TaVCo2Ni2Si6 (space group Pm), m/n superlattice, m = 2, n = 2 | r2SCAN | Ta–neighbour distance averaged over the 10 closest atoms 2.613 Å | V–neighbour distance averaged over the 10 closest atoms 2.558 Å